Calculated properties

When NaTl2NbTe4 (I-42m) is calculated with r²SCAN with spin-orbit coupling, the E_g (r2SCAN+SOC) is 0.97 eV.
When LaScAl (P63/mmc) is calculated with DFT-PBE, the cell volume per atom is 25.9 Å³ per atom.